DFT results

nickel indium arsenide Ni₃InAs [Pbcm, no. 57]
functional: r2SCAN
colour CIELAB (L*): 75
colour CIELAB (a*): 3
colour CIELAB (b*): 6
colour CIELAB (C*): 7

lanthanum palladium platinum antimonide LaPdPtSb₂ [P4/nmm, no. 129]
functional: r2SCAN
colour CIELAB (L*): 76
colour CIELAB (a*): -5
colour CIELAB (b*): 4
colour CIELAB (C*): 6

Sr₂PtZn₃ intermetallic [Fmmm, no. 69]
functional: r2SCAN
colour CIELAB (L*): 83
colour CIELAB (a*): -5
colour CIELAB (b*): 9
colour CIELAB (C*): 11

Sr₂In₃Al intermetallic [Cm, no. 8]
functional: r2SCAN
colour CIELAB (L*): 83
colour CIELAB (a*): -3
colour CIELAB (b*): 0.00
colour CIELAB (C*): 3